When LiNpI6 (P-31m) is calculated with r2SCAN+rVV10, the valence-band hole effective mass within the ab plane is 2.0 m0 and the hole effective mass along c is 13 m0.
We ran r2SCAN+rVV10 on C15H14O3 (Pc) and found that its elastic tensor component C46 is 0.5 GPa.
We ran r2SCAN on Cs2Al2Si3O10 (Fdd2) and found that its elastic tensor component C44 is 20.9 GPa, its elastic tensor component C55 is 18.3 GPa and its elastic tensor component C66 is 41.5 GPa.
We ran r2SCAN on the 193Ir Mössbauer spectrum of SrPuIrO6 (P-31c) and found that its iridium isomer shift referenced to metallic iridium is -0.09 mm/s.
We ran r2SCAN on TiV2B4 (Immm) and found that its Drude plasma frequency is 3.26 eV, its rms Fermi velocity ⟨v_F²⟩^(1/2) is 4.65 ×10⁵ m/s, its resistivity–mean free path product (ρλ) is 23.1 ×10⁻¹⁶ Ω m², its minimum unscreened plasma frequency is 3.10 eV, its max. plasma freq. is 3.42 eV and its ρλ product along the best axis is 20.3 ×10⁻¹⁶ Ω m².
We ran r2SCAN+rVV10 with HSE06 band edges on Pnma Sb2S3(100) on P4/nmm PrOBr(001) (remark: 4f levels left out) and found that its hole barrier from Sb2S3 into PrOBr is 1.91 eV and its electron barrier from PrOBr into Sb2S3 is -1.69 eV.
When MoFeNiPt (I-4m2) is calculated with r2SCAN, the interband part of Im ε(ω) at a photon energy of 0.5 eV is 88, the interband part of Im ε(ω) at a photon energy of 0.75 eV is 55, the interband part of Im ε(ω) at a photon energy of 1 eV is 45, the interband part of Im ε(ω) at a photon energy of 1.25 eV is 42, the interband part of Im ε(ω) at a photon energy of 1.5 eV is 39 and the interband part of Im ε(ω) at a photon energy of 2 eV is 32.
When Zr4In2AlGa (Cmmm) (+2% (001) biaxial strain) is calculated with r2SCAN+D3(BJ), the average volume per atom is 21 Å³/atom.
We ran r2SCAN with HSE06 band edges on F on O's site in MgCd3O4 (P-43m) (in the growth that favours it most) and found that its ΔHf (EF = E_VBM + Eg/2) is -0.94 eV.
We ran DD-r2SCANH+SOC on Li2Tl2STe3 (C2) (-1% (001) biaxial strain) and found that its calculated band gap is 1.4 eV.
We ran HSE12s on TiInSn (Cmcm) and found that its average volume per atom is 20 Å³/atom.
When zircon-type YAsO4 is calculated with HSE06, the calculated band gap is 6.1 eV.